Calculated properties

formula & symmetry & theory & result & experiment \\
\hline
Rb2MnI5 & I4mm & r2SCAN+U+rVV10 & T_Curie 158 K; mean-field ordering temperature 202 K; Weiss temperature θ_W 202 K; energy span of the magnon dispersion 48 meV; spin-wave stiffness 262 meV Å²; exchange stiffness A 1.2 pJ/m & - \\
calcium bismuth chromium oxide (CaBiCr2O8) & F222, orthorhombic & r2SCAN & T_Curie 141 K; mean-field ordering temperature 187 K; Weiss temperature θ_W 149 K; energy span of the magnon dispersion 448 meV & - \\
silver chromium fluoride (Ag2CrF7) & C2/c, monoclinic & r2SCAN+U & T_Curie 41 K; mean-field ordering temperature 75 K; Weiss temperature θ_W -40 K; energy span of the magnon dispersion 83 meV; spin-wave stiffness 121 meV Å²; exchange stiffness A 0.39 pJ/m & - \\
SrCo(SeO4)2 & R-3, rhombohedral & r2SCAN+U & T_Curie 1.2 K; mean-field ordering temperature 2.1 K; Weiss temperature θ_W 2.1 K; energy span of the magnon dispersion 0.54 meV; spin-wave stiffness 0.87 meV Å²; exchange stiffness A 0.01 pJ/m & - \\
La4CuZnRh2O12 & P-1, triclinic & r2SCAN+U & T_Curie 56 K; mean-field ordering temperature 82 K; Weiss temperature θ_W 77 K; energy span of the magnon dispersion 86 meV; spin-wave stiffness 130 meV Å²; exchange stiffness A 0.63 pJ/m & - \\
vanadium oxide (V4O9) & Cmmm, orthorhombic & r2SCAN+U & T_Curie 19 K; mean-field ordering temperature 32 K; Weiss temperature θ_W 32 K; energy span of the magnon dispersion 27 meV; spin-wave stiffness 27 meV Å²; exchange stiffness A 0.13 pJ/m & - \\
Co2Pd2O7 & Fd-3m & r2SCAN & T_Curie 170 K; mean-field ordering temperature 215 K; Weiss temperature θ_W 215 K; energy span of the magnon dispersion 76 meV & - \\
potassium lithium rhodium oxide (KLi6RhO6) & R-3m, rhombohedral & r2SCAN & T_Curie 142 K; mean-field ordering temperature 196 K; Weiss temperature θ_W 196 K; energy span of the magnon dispersion 99 meV & - \\
Pd2Pt & P-3m1 & r2SCAN & T_Curie 251 K; mean-field ordering temperature 324 K; Weiss temperature θ_W 323 K; energy span of the magnon dispersion 682 meV & - \\
CoP4O12 & P-1, triclinic & r2SCAN+U & T_Curie 41 K; mean-field ordering temperature 64 K; Weiss temperature θ_W -81 K; energy span of the magnon dispersion 13 meV & - \\
zinc vanadium oxide (Zn2V4O9) & P-1, triclinic & r2SCAN+U & T_Curie 140 K; mean-field ordering temperature 450 K; Weiss temperature θ_W 346 K; energy span of the magnon dispersion 320 meV & - \\
LiGdCl4 & I41/a & r2SCAN & T_Curie 1.7 K; mean-field ordering temperature 2.6 K; Weiss temperature θ_W 2.6 K; energy span of the magnon dispersion 0.37 meV; spin-wave stiffness 0.70 meV Å²; exchange stiffness A 0.01 pJ/m & - \\
Cr2ZrTaO8 & Cmmm & r2SCAN & T_Curie 291 K; mean-field ordering temperature 440 K; Weiss temperature θ_W 440 K; energy span of the magnon dispersion 159 meV & - \\
Cs2NaFe(CN)6 & P21/c & r2SCAN & T_Curie 0.86 K; mean-field ordering temperature 1.1 K; Weiss temperature θ_W 1.1 K; energy span of the magnon dispersion 0.84 meV; spin-wave stiffness 5.4 meV Å²; exchange stiffness A 0.01 pJ/m & - \\
silver manganese fluoride (AgMnF4) & P21/c, monoclinic & r2SCAN+U & T_Curie 20 K; mean-field ordering temperature 34 K; Weiss temperature θ_W 34 K; energy span of the magnon dispersion 8.5 meV; spin-wave stiffness 8.5 meV Å²; exchange stiffness A 0.17 pJ/m & - \\
barium yttrium tin oxide (Ba2YSnO6) & Fm-3m, cubic & r2SCAN & T_Curie 123 K; mean-field ordering temperature 163 K; Weiss temperature θ_W 163 K; energy span of the magnon dispersion 738 meV & - \\
bismuth nickelate & R3, rhombohedral & r2SCAN & T_Curie 207 K; mean-field ordering temperature 360 K; energy span of the magnon dispersion 658 meV & BiNiO3 (perovskite, P-1): Curie temperature 290 K \\
lutetium iron silicide (LuFe2Si2) & I4/mmm, tetragonal & r2SCAN & T_Curie 1010 K; mean-field ordering temperature 1700 K; Weiss temperature θ_W 1700 K; energy span of the magnon dispersion 775 meV & - \\